According to r2SCAN+rVV10, defect chalcopyrite CdGa2Se4 (I-4) (at 600 K) has a lattice thermal conductivity within one 100 nm grain (a) of 1.4 W/(m K), a lattice thermal conductivity within one 100 nm grain (b) of 1.4 W/(m K) and a lattice thermal conductivity within one 100 nm grain (c) of 1.6 W/(m K).
At the r2SCAN+U level, SrMn3(P2O7)2 (P21/c) (300 K) shows a lattice thermal conductivity within one 100 nm grain (a) of 2.0 W/(m K), a lattice thermal conductivity within one 100 nm grain (b) of 1.8 W/(m K) and a lattice thermal conductivity within one 100 nm grain (c) of 2.0 W/(m K).
At the DFT-r2SCAN level, SrGeOS (Pbcm) (600 K) shows a lattice thermal conductivity within one 100 nm grain (a) of 0.78 W/(m K), a lattice thermal conductivity within one 100 nm grain (b) of 1.4 W/(m K) and a lattice thermal conductivity within one 100 nm grain (c) of 3.8 W/(m K).
At the DFT-r2SCAN level, GeNb2O6 (Cc) (600 K) shows a lattice thermal conductivity within one 100 nm grain (a) of 1.8 W/(m K), a lattice thermal conductivity within one 100 nm grain (b) of 2.1 W/(m K) and a lattice thermal conductivity within one 100 nm grain (c) of 2.7 W/(m K).
At the DFT-r2SCAN level, SrMg2CrN4 (Pmn21) (at 600 K) shows a lattice thermal conductivity within one 100 nm grain (a) of 3.3 W/(m K), a lattice thermal conductivity within one 100 nm grain (b) of 2.0 W/(m K) and a lattice thermal conductivity within one 100 nm grain (c) of 2.7 W/(m K).
According to DFT-r2SCAN, PrYbS3 (Cmcm) (600 K) (remark: metallic, and in good metals electrons carry most of the heat; the lattice part leaves out scattering by electrons, so may be too high) has a lattice thermal conductivity within one 100 nm grain (a) of 1.7 W/(m K), a lattice thermal conductivity within one 100 nm grain (b) of 0.80 W/(m K) and a lattice thermal conductivity within one 100 nm grain (c) of 0.88 W/(m K).
According to DFT-r2SCAN, Pr3Si2O8Cl (C2/c) (300 K) has a lattice thermal conductivity within one 100 nm grain (a) of 1.4 W/(m K), a lattice thermal conductivity within one 100 nm grain (b) of 1.4 W/(m K) and a lattice thermal conductivity within one 100 nm grain (c) of 1.8 W/(m K).
At the r2SCAN+U level, Mn(SeO3)2 (P21/c) (at 300 K) shows a lattice thermal conductivity within one 100 nm grain (a) of 9.8 W/(m K), a lattice thermal conductivity within one 100 nm grain (b) of 4.0 W/(m K) and a lattice thermal conductivity within one 100 nm grain (c) of 7.0 W/(m K).
At the DFT-r2SCAN level, MgAs2O6 (P63/mcm) (at 600 K) shows a lattice thermal conductivity within one 100 nm grain (a) of 7.2 W/(m K), a lattice thermal conductivity within one 100 nm grain (b) of 7.2 W/(m K) and a lattice thermal conductivity within one 100 nm grain (c) of 4.0 W/(m K).
At the r2SCAN+U level, SrZnNiF6 (P-31c) (300 K) shows a lattice thermal conductivity within one 100 nm grain (a) of 2.9 W/(m K), a lattice thermal conductivity within one 100 nm grain (b) of 2.9 W/(m K) and a lattice thermal conductivity within one 100 nm grain (c) of 2.4 W/(m K).
According to DFT-r2SCAN, lanthanum yttrium oxide (P21/m) (300 K) has a lattice thermal conductivity within one 100 nm grain (a) of 2.7 W/(m K), a lattice thermal conductivity within one 100 nm grain (b) of 4.7 W/(m K) and a lattice thermal conductivity within one 100 nm grain (c) of 3.1 W/(m K).
At the r2SCAN+rVV10 level, Ca4BiNTe (Cmcm) (600 K) shows a lattice thermal conductivity within one 100 nm grain (a) of 1.5 W/(m K), a lattice thermal conductivity within one 100 nm grain (b) of 0.72 W/(m K) and a lattice thermal conductivity within one 100 nm grain (c) of 1.5 W/(m K).